formula; space group; system; theory; remark; result
rhombohedral KYS2O8; No. 148; -; r2SCAN; -; "mean net atomic charge of K from Bader analysis 0.91 e; mean net atomic charge of Y from Bader analysis 2.39 e; mean net atomic charge of S from Bader analysis 4.09 e; mean net atomic charge of O from Bader analysis -1.44 e"
tetragonal In5ZrY4; No. 123; -; r2SCAN; -; "mean net atomic charge of Y from Bader analysis 1.31 e; mean net atomic charge of Zr from Bader analysis 0.92 e; mean net atomic charge of In from Bader analysis -1.24 e"
gamma-TeO2; P212121; -2% uniaxial strain along [001]; HSE06; -; "maximum distance from O to its first-shell neighbors 2.063 Å; strain averaged over the two transverse directions 0.515 %"
rhombohedral ZrZnO3; No. 167; mobile holes (h⁺); r2SCAN + spin-orbit coupling; -; "thermoelectric power at 600 K and a carrier density of 1e+18 cm⁻³ 802 μV K⁻¹; thermoelectric power at 600 K and a carrier density of 1e+19 cm⁻³ 604 μV K⁻¹; thermoelectric power at 600 K and a carrier density of 1e+20 cm⁻³ 408 μV K⁻¹; thermoelectric power at 600 K and a carrier density of 1e+21 cm⁻³ 222 μV K⁻¹"
triclinic GaZn3AgS5; No. 1; vacancy on the Zn sublattice, 1a site (0.01, 0.79, 0.41), most favorable growth conditions for the defect; r2SCAN with HSE06 band edges; further charges may be stable; "formation energy at the VBM for charge state +2 1.58 eV; formation energy at the VBM for charge state 0 1.97 eV; formation energy at the VBM for charge state -1 2.60 eV; formation energy at the VBM for charge state -2 3.63 eV"
monoclinic IrRh6Cr2; No. 12; -; r2SCAN; -; "chromium 3d occupation number per atom 4.9; centroid of the occupied Cr 3d PDOS (EF = 0) -2.32 eV; rhodium 4d occupation number per atom 8.2; centroid of the occupied Rh 4d PDOS (EF = 0) -3.05 eV; iridium 5d occupation number per atom 7.8; centroid of the occupied Ir 5d PDOS (EF = 0) -3.64 eV"
RbZn2InBr6; C2/c; -; r2SCAN+rVV10; -; atomic volume 33 Å^3/atom
trigonal CaRa2Te3; No. 164; -; r2SCAN+rVV10 shifted to the HSE06 gap; -; "theoretical excess of the optical onset over the energy gap 0.53 eV; direct-transition absorption onset at α = 10 × 10⁴ cm⁻¹ 3.02 eV; direct absorption coefficient at 589 nm 0.00 per μm; theoretical maximum power conversion efficiency of a 0.5 μm thick solar cell from direct absorption 4.8 %"